CaSiSe<sub>3</sub> [P2<sub>1</sub>/c, #14] by r²SCAN+rVV10 → cell volume V (Z = 4) 560.6 Å³